{"compound": "N4Na6W", "space_group": "P6_3mc", "method": "r2SCAN meta-GGA", "conventional cell volume [Å³]": 322.5, "number of atoms in the cell": 22}